Calculated properties

Calculations on ZrTi2Ni3As in Pmm2, No. 25 with PET-OMat, harmonic, at constant volume, on a structure that the potential relaxed and DFT didn't yield a harmonic heat capacity at 298 K by a learned potential of 162.4 J/(mol K). With PBEsol+DMFT, we obtain for NiCo3 in P4/mmm, No. 123 a Sommerfeld coefficient γ of 145.20 mJ/(mol K²).